Calculated properties

Within r2SCAN, vanadium copper gallium carbide (V4CuGaC2) (P-6m2) is found to have an energy above hull of 78 meV/atom, a cohesive energy of 5.51 eV/atom, a states at Fermi level of 0.60 per eV per atom, an unenhanced Sommerfeld coefficient of 11.28 mJ/(mol K²) and a density of 6.50 g/cm³.
the Cu-Ag-Zn compound Cu3Ag3Zn2 (Pm) was studied in r2SCAN, where its energy above hull equals 92 meV/atom, its cohesive energy equals 2.87 eV/atom, its states at Fermi level equals 0.26 per eV per atom, its unenhanced Sommerfeld coefficient equals 4.80 mJ/(mol K²) and its density equals 9.42 g/cm³.
yttrium tungsten silicide (YW2Si2) (I4/mmm) was studied in r2SCAN, where its energy above hull equals 89 meV/atom, its cohesive energy equals 6.28 eV/atom, its states at Fermi level equals 0.67 per eV per atom, its unenhanced Sommerfeld coefficient equals 7.90 mJ/(mol K²), its density equals 9.72 g/cm³ and its formation energy with spin-orbit coupling equals -0.394 eV/atom.
Ba2SrAu6 (P6/mmm) was studied in r2SCAN, where its energy above hull equals 9 meV/atom, its cohesive energy equals 3.73 eV/atom, its states at Fermi level equals 0.30 per eV per atom, its unenhanced Sommerfeld coefficient equals 6.39 mJ/(mol K²), its density equals 10.37 g/cm³ and its formation energy with spin-orbit coupling equals -0.784 eV/atom.
Fe4SnAs12 (Im-3) was studied in r2SCAN, where its energy above hull equals 59 meV/atom, its cohesive energy equals 3.36 eV/atom, its states at Fermi level equals 0.22 per eV per atom, its unenhanced Sommerfeld coefficient equals 9.0 mJ/(mol K²), its density equals 7.03 g/cm³ and its formation energy with spin-orbit coupling equals -0.045 eV/atom.
Within r2SCAN, Ni7Pt5 (C2/m) is found to have an energy above hull of 47 meV/atom, a cohesive energy of 5.15 eV/atom, a states at Fermi level of 0.83 per eV per atom, an unenhanced Sommerfeld coefficient of 23.5 mJ/(mol K²), a density of 14.91 g/cm³ and a formation energy with spin-orbit coupling of -0.066 eV/atom.
MnAg6GeS8 (F-43m) was studied in r2SCAN, where its energy above hull equals 82 meV/atom, its cohesive energy equals 3.24 eV/atom, its states at Fermi level equals 0.48 per eV per atom, its unenhanced Sommerfeld coefficient equals 18.1 mJ/(mol K²) and its density equals 4.86 g/cm³.
Within r2SCAN, strontium magnesium silicide (SrMg5Si2) (Immm) is found to have an energy above hull of 37 meV/atom, a cohesive energy of 2.68 eV/atom, a states at Fermi level of 0.27 per eV per atom, an unenhanced Sommerfeld coefficient of 5.04 mJ/(mol K²) and a density of 2.39 g/cm³.
the W-Pt-Zn compound WPt2Zn (P4/mmm) was studied in r2SCAN, where its energy above hull equals 37 meV/atom, its cohesive energy equals 5.61 eV/atom, its states at Fermi level equals 0.48 per eV per atom, its unenhanced Sommerfeld coefficient equals 4.52 mJ/(mol K²), its density equals 17.96 g/cm³ and its formation energy with spin-orbit coupling equals -0.385 eV/atom.
Within r2SCAN, the Ba-Sr-Cu compound BaSrCu10 (Pmmm) is found to have an energy above hull of 37 meV/atom, a cohesive energy of 3.56 eV/atom, a states at Fermi level of 0.45 per eV per atom, an unenhanced Sommerfeld coefficient of 12.8 mJ/(mol K²) and a density of 7.38 g/cm³.
Within r2SCAN, lanthanum platinum boride (LaPt3B) (P4mm) is found to have an energy above hull of 0.0 meV/atom, a cohesive energy of 6.41 eV/atom, a states at Fermi level of 0.11 per eV per atom, an unenhanced Sommerfeld coefficient of 1.35 mJ/(mol K²), a density of 14.55 g/cm³ and a formation energy with spin-orbit coupling of -0.937 eV/atom.
Y8Pt3Te4S (R-3m) was studied in r2SCAN+rVV10, where its energy above hull equals 59 meV/atom, its cohesive energy equals 5.68 eV/atom, its states at Fermi level equals 0.67 per eV per atom, its unenhanced Sommerfeld coefficient equals 25.1 mJ/(mol K²), its density equals 7.20 g/cm³ and its formation energy with spin-orbit coupling equals -1.541 eV/atom.
Within r2SCAN, the Ca-La-Pt-Ga compound CaLaPt8Ga2 (P6/mmm) is found to have an energy above hull of 3 meV/atom, a cohesive energy of 5.65 eV/atom, a states at Fermi level of 0.42 per eV per atom, an unenhanced Sommerfeld coefficient of 11.8 mJ/(mol K²), a density of 14.25 g/cm³ and a formation energy with spin-orbit coupling of -0.858 eV/atom.
the Fe-Co-Rh compound Fe4CoRh (C2/m) was studied in r2SCAN, where its energy above hull equals 18 meV/atom, its cohesive energy equals 4.97 eV/atom, its states at Fermi level equals 0.45 per eV per atom, its unenhanced Sommerfeld coefficient equals 6.42 mJ/(mol K²) and its density equals 8.72 g/cm³.
Ti5CuGa4 (P4/mmm) was studied in r2SCAN, where its energy above hull equals 31 meV/atom, its cohesive energy equals 4.31 eV/atom, its states at Fermi level equals 0.49 per eV per atom, its unenhanced Sommerfeld coefficient equals 11.7 mJ/(mol K²) and its density equals 6.35 g/cm³.
Within r2SCAN, iridium platinum antimonide (IrPt2Sb6) (P-31m) is found to have an energy above hull of 108 meV/atom, a cohesive energy of 4.14 eV/atom, a states at Fermi level of 0.32 per eV per atom, an unenhanced Sommerfeld coefficient of 6.93 mJ/(mol K²), a density of 10.28 g/cm³ and a formation energy with spin-orbit coupling of -0.382 eV/atom.
Within r2SCAN, La2FeAl4Ge2 (I4/mmm) is found to have an energy above hull of 65 meV/atom, a cohesive energy of 4.40 eV/atom, a states at Fermi level of 0.28 per eV per atom, an unenhanced Sommerfeld coefficient of 6.03 mJ/(mol K²) and a density of 5.29 g/cm³.
Within r2SCAN, the V-Mo-Ir compound V4Mo3Ir (P4/mmm) is found to have an energy above hull of 18 meV/atom, a cohesive energy of 5.65 eV/atom, a states at Fermi level of 0.56 per eV per atom, an unenhanced Sommerfeld coefficient of 10.56 mJ/(mol K²), a density of 10.07 g/cm³ and a formation energy with spin-orbit coupling of -0.319 eV/atom.
the Th-Ni compound ThNi (Pnma) was studied in r2SCAN, where its energy above hull equals 0.0 meV/atom, its cohesive energy equals 5.68 eV/atom, its states at Fermi level equals 0.80 per eV per atom, its unenhanced Sommerfeld coefficient equals 3.76 mJ/(mol K²), its density equals 11.27 g/cm³ and its formation energy with spin-orbit coupling equals -0.416 eV/atom.
Pt2AuB2 (I4/mmm) was studied in r2SCAN, where its energy above hull equals 15 meV/atom, its cohesive energy equals 5.59 eV/atom, its states at Fermi level equals 0.22 per eV per atom, its unenhanced Sommerfeld coefficient equals 2.60 mJ/(mol K²), its density equals 15.73 g/cm³ and its formation energy with spin-orbit coupling equals -0.139 eV/atom.
calcium copper silicide (Ca3Cu4Si4) (Immm) was studied in r2SCAN, where its energy above hull equals 74 meV/atom, its cohesive energy equals 4.05 eV/atom, its states at Fermi level equals 0.45 per eV per atom, its unenhanced Sommerfeld coefficient equals 11.7 mJ/(mol K²) and its density equals 4.27 g/cm³.
Within r2SCAN, the Sc-Co-Ag compound Sc6CoAg2 (Amm2) is found to have an energy above hull of 63 meV/atom, a cohesive energy of 3.99 eV/atom, a states at Fermi level of 0.96 per eV per atom, an unenhanced Sommerfeld coefficient of 20.34 mJ/(mol K²) and a density of 4.80 g/cm³.
Within r2SCAN, magnesium nickel silicide (Mg3Ni2Si3) (Cmcm) is found to have an energy above hull of 18 meV/atom, a cohesive energy of 3.90 eV/atom, a states at Fermi level of 0.34 per eV per atom, an unenhanced Sommerfeld coefficient of 6.40 mJ/(mol K²) and a density of 3.78 g/cm³.
Within r2SCAN, the Ca-Ga-Al compound CaGa2Al4 (Cmmm) is found to have an energy above hull of 61 meV/atom, a cohesive energy of 3.39 eV/atom, a states at Fermi level of 0.39 per eV per atom, an unenhanced Sommerfeld coefficient of 6.37 mJ/(mol K²) and a density of 3.64 g/cm³.
calcium nickel phosphide (Ca2Ni12P7) (P-6) was studied in r2SCAN, where its energy above hull equals 17 meV/atom, its cohesive energy equals 4.70 eV/atom, its states at Fermi level equals 0.70 per eV per atom, its unenhanced Sommerfeld coefficient equals 34.4 mJ/(mol K²) and its density equals 6.48 g/cm³.
La3Ni6P5 (Pmmn) was studied in r2SCAN, where its energy above hull equals 87 meV/atom, its cohesive energy equals 5.05 eV/atom, its states at Fermi level equals 0.67 per eV per atom, its unenhanced Sommerfeld coefficient equals 22.0 mJ/(mol K²) and its density equals 6.87 g/cm³.
Ta5Te8 (C2/m) was studied in r2SCAN+rVV10, where its energy above hull equals 52 meV/atom, its cohesive energy equals 5.12 eV/atom, its states at Fermi level equals 0.38 per eV per atom, its unenhanced Sommerfeld coefficient equals 11.6 mJ/(mol K²), its density equals 9.62 g/cm³ and its formation energy with spin-orbit coupling equals -0.363 eV/atom.
barium bismuth zinc oxide (Ba2BiZnO6) (Fm-3m) was studied in r2SCAN, where its energy above hull equals 69 meV/atom, its cohesive energy equals 4.38 eV/atom, its states at Fermi level equals 0.53 per eV per atom, its unenhanced Sommerfeld coefficient equals 12.6 mJ/(mol K²), its density equals 7.48 g/cm³ and its formation energy with spin-orbit coupling equals -1.850 eV/atom.
lanthanum gold germanide (La3Au2Ge4) (C2/m) was studied in r2SCAN, where its energy above hull equals 0.0 meV/atom, its cohesive energy equals 4.72 eV/atom, its states at Fermi level equals 0.49 per eV per atom, its unenhanced Sommerfeld coefficient equals 10.44 mJ/(mol K²), its density equals 8.48 g/cm³ and its formation energy with spin-orbit coupling equals -0.944 eV/atom.
Ce2AsTe3 (P-4m2) was studied in r2SCAN+rVV10, where its energy above hull equals 2 meV/atom, its cohesive energy equals 4.68 eV/atom, its states at Fermi level equals 0.31 per eV per atom, its unenhanced Sommerfeld coefficient equals 4.38 mJ/(mol K²), its density equals 7.09 g/cm³ and its formation energy with spin-orbit coupling equals -1.459 eV/atom.
barium calcium platinum oxide (Ba3CaPt2O9) (P-3m1) was studied in r2SCAN, where its energy above hull equals 31 meV/atom, its cohesive energy equals 5.01 eV/atom, its states at Fermi level equals 0.50 per eV per atom, its unenhanced Sommerfeld coefficient equals 17.7 mJ/(mol K²), its density equals 7.71 g/cm³ and its formation energy with spin-orbit coupling equals -2.032 eV/atom.
Within r2SCAN, the Co-Pd compound CoPd7 (Fm-3m) is found to have an energy above hull of 12 meV/atom, a cohesive energy of 4.19 eV/atom, a states at Fermi level of 0.96 per eV per atom, an unenhanced Sommerfeld coefficient of 18.00 mJ/(mol K²) and a density of 11.4 g/cm³.